Computed values

| Compound | Space group | System | Functional | Remark | Phonon frequency below which 50% of the heat is carried for a grain size of 100 nm [cm^-1] | Phonon frequency below which 90% of the heat is carried for a grain size of 100 nm [cm^-1] |
|---|---|---|---|---|---|---|
| pseudo-hollandite RbCr5Se8 | - | at 600 K | r²SCAN | - | 75 | 154 |
| K6CdO4 | P63mc | at 300 K | r²SCAN | - | 41 | 130 |
| Ba2CaMgAl2F14 | C2/c, monoclinic | at 300 K | r²SCAN | - | 54 | 316 |
| Dy3NiGaS7 | P6_3, hexagonal | at 600 K | r²SCAN | - | 39 | 103 |
| Ba2CrN3 | P-1, triclinic | at 600 K | r²SCAN | - | 52 | 401 |
| CaMn2P2 | P-3m1 | at 300 K | r²SCAN | - | 87 | 159 |
| Sr2FePdO6 | R-3 | at 300 K | r2SCAN+U | These force constants put the top of the spectrum at 605 cm⁻¹, where frozen waves give 657, so the fit is doubtful | 94 | 298 |
| Ca2Mo3O8 | P6_3mc, hexagonal | at 300 K | r2SCAN+U | - | 73 | 218 |
| Ba2Mg2CuP3 | P63/mmc | at 300 K | r²SCAN | - | 87 | 213 |
| Ba2ZnWO6 | Fm-3m, cubic | at 600 K | r²SCAN | - | 87 | 402 |
| MgInGaSe4 | I-4 | at 300 K | r2SCAN+rVV10 | - | 41 | 87 |
| LaB2O4F | Pbca, orthorhombic | at 300 K | r²SCAN | - | 402 | 835 |